Simulation summary

r2SCAN gives a W₇N(101) slab (space group I4/m) a surface energy per unit area of 3.04 J m-2.

MACE-MPA-0 (machine-learned potential) predicts that ordered Na₀.₅K₁.₅S (space group P-4m2) has an elastic stiffness c44 of 4.78 GPa, a Poisson's ratio ν_H in the Hill approximation of 0.298, a polycrystalline longitudinal sound velocity of 3.919 km s⁻¹, a v_t (polycrystal) of 2.103 km s⁻¹ and an elastic Debye temperature θ_D of 220.2 K.

r2SCAN gives LaAgAu₄Ga₂ (space group R-3m) a bulk modulus B_0 of 96 GPa.

r2SCAN+rVV10 predicts that a TiGeTe₄(010) slab (space group Cmc2₁) has an E_vac − E_VBM of 4.76 eV.

r2SCAN predicts that NiZnGe (space group P4/nmm) has an average interband ε₂ between 800 and 2500 nm of 24.

r2SCAN gives LiRh2Ga (space group Fm-3m) an interband imaginary permittivity ε″ at 3 eV of 12 and an interband imaginary permittivity ε″ at 5 eV of 5.9.

SevenNet-0 (machine-learned potential) gives Y₂AsTe (space group R3m) a bulk modulus B_0 of 62 GPa.

r2SCAN gives CeCrS₃ (space group Pnma) an average Bader volume per Ce atom of 19.0 Å³, an average Bader volume per Cr atom of 9.8 Å³ and an average Bader volume per S atom of 22.7 Å³.

PBEsol on HSE06 bands gives holes in 2H-MoS2 (space group P63/mmc) a 300 K effective mass for conductivity in the a direction of 0.67 mₑ and a m*_cond (∥ c, 300 K) of 0.86 mₑ.

r2SCAN+U gives K₃SrNp₂O₉ (space group P3m1) a distance to the convex hull of 70 meV/atom and a theoretical density of 5.53 g/cm3.

SCAN+rVV10 gives Cs₄CuAg₃Po₄ (space group I-42m) (remark: doubtful: it includes the strain energy of another functional's geometry) a formation enthalpy of -0.48 eV/atom.

HSEsol gives a Rh₅In₆(001) slab (space group Immm) (13.6 Å slab) a computed electronic band gap of 0.00 eV.

r2SCAN + spin-orbit coupling gives Ti₂MnFeIr₂Ga₂ (space group P-4m2) a MCA constant of -6.99 MJ/m³, a magnetocrystalline anisotropy energy of -2.5 meV per magnetic atom and a spin part of the magnetisation of 0.18 T.

r2SCAN with HSE06 band edges gives interstitial H in zircon-type ScAsO4 (space group I41/amd) (in the growth that favours it most) (remark: further charges may be stable) a defect formation energy at the valence band maximum (q = +1) of -2.18 eV, a defect formation energy at the valence band maximum (q = 0) of 2.18 eV and a defect formation energy at the valence band maximum (q = -1) of 6.50 eV.

r2SCAN+rVV10 predicts that SbH4PO4F6 (space group C2/c) has a nearest-neighbour H–O distance of 0.98 angstrom, a nearest-neighbour P–O distance of 1.54 angstrom, a nearest-neighbour H–F distance of 1.67 angstrom and a nearest-neighbour Sb–F distance of 1.89 angstrom.

r2SCAN predicts that YSc₅Zn₄ (space group P4/mmm) has a lightness (L*) of 75, a CIE a* of 2, a CIELAB yellow-blue coordinate b* of 0.00 and a CIELAB chroma of 2.

DD-r2SCANH predicts that Na2ZnO2 (space group I4/mmm) has a computed minimum vertical band gap of 4.731 eV.

r2SCAN+U predicts that Ag₃PuI₂Cl₆ (space group C2/m) has an average Bader charge of Ag of 0.59 e, an average Bader charge of Pu of 2.28 e, an average Bader charge of I of -0.21 e and an average Bader charge of Cl of -0.60 e.

r2SCAN+U predicts that Ba₃V₂O₇ (space group I4/mmm) has a m_e* (∥ ab) of 4.8 mₑ and an electron effective mass along the c axis of 3.1 mₑ.

r2SCAN predicts that Ba₃Co(CN)₃ (space group P6₃/m) has a highest lattice vibrational frequency of 1755 cm-1, a first moment of the normalized phonon density of states of 415 cm-1, a T_D derived from the average phonon frequency of 796 K, a max. phononic bandgap width of 1041 cm-1, an energy of zero-point lattice vibrations of 77.1 meV/atom and a specific heat at constant volume at 298 K of 0.340 J/g·K.

r2SCAN+rVV10 gives La₄AuPTe₂ (space group P2/m) an ε_1 at 633 nm of 3.2 and an imaginary part of the dielectric function at 633 nm of 4.6.

r2SCAN with HSE06 band edges predicts that N on O's site in Tm6UO12 (space group R-3) (site 18f at 0.03 0.2 0.89, in the growth that favours it most) (remark: further charges may be stable) has a defect formation energy at the valence band maximum (q = +3) of -0.51 eV, a defect formation energy at the valence band maximum (q = +2) of 0.39 eV, a defect formation energy at the valence band maximum (q = +1) of 1.82 eV, a defect formation energy at the valence band maximum (q = 0) of 3.17 eV and a defect formation energy at the valence band maximum (q = -1) of 4.79 eV.

HSE06 predicts that NbHSe₂ (space group R3m) has a computed direct band gap of 2.51 eV and a computed fundamental gap including spin–orbit effects of 1.93 eV.

r2SCAN predicts that Ti₃Ta₂Mo (space group P-1) has a Drude plasma energy ħΩ_p of 3.08 eV, an rms Fermi velocity ⟨v_F²⟩^(1/2) of 2.21 ×10⁵ m/s, an electrical resistivity times electron MFP of 12.7 ×10⁻¹⁶ Ω m², a plasma frequency along the direction where it is lowest of 2.96 eV, a largest principal plasma frequency of 3.19 eV and a resistivity scaling figure of merit ρλ for the best axis of 11.6 ×10⁻¹⁶ Ω m².

r2SCAN+rVV10 predicts that Al₀.₆₇Zr₀.₂₇Nb₀.₀₆Ox glass (remark: a learned potential made the glass) has a ⟨Z*⟩ of Al of 2.91 e, a ⟨Z*⟩ of Nb of 5.46 e, a ⟨Z*⟩ of O of -2.13 e and a ⟨Z*⟩ of Zr of 4.82 e.

r2SCAN+U shifted to the HSE06 gap gives hematophanite-type Pb₄Fe₃O₈Br a RI (long-wavelength limit) of 2.47, a clamped-ion dielectric permittivity ε(∞) of 6.09, a real part of the complex refractive index at 589 nm of 2.62, a birefringence in the long-wavelength limit of 0.021, a refractive-index anisotropy at 589 nm of 0.030 and an Abbe number V_d of 12.

r2SCAN+rVV10 predicts that K₂BePo₂ (space group Ibam) has a per-atom electron population of the occupied K(3p) states of 6.0, an occupied K 3p band center relative to the valence band maximum of -13.96 eV, a per-atom electron population of the occupied Po(6p) states of 4.7 and an occupied Po 6p band center relative to the valence band maximum of -1.32 eV.

r2SCAN+rVV10 predicts that SiAlOx glass (Si:Al = 95:5) (remark: a learned potential made the glass; the cells have voids) has a harmonic specific heat at 500 K of 0.971 J/g·K and a harmonic specific heat at 600 K of 1.04 J/g·K.

r2SCAN+D3(BJ)-ATM gives Li2AgAuS2 (space group C2/m) a highest Gamma-point phonon wavenumber of the calculated cell of 425.1 cm-1.

PET-OMat-S (machine-learned potential) predicts that a Lu dopant on a Sr site in Sr₂AuBiO₆ (space group C2/m) (substituted fraction x = 1/10) has an energy of substitution of -2.10 eV.

r2SCAN predicts that MnCo₃NiAl₅ (space group R3m) has a formation enthalpy of -0.48 eV/atom.

r2SCAN+rVV10 with HSE06 band edges gives the NaCl-type NdN(100)/cubic SrO(100) interface (remark: 4f levels left out) a valence band lineup (NdN measured from SrO) of 2.51 eV and a conduction band lineup (NdN measured from SrO) of -1.77 eV.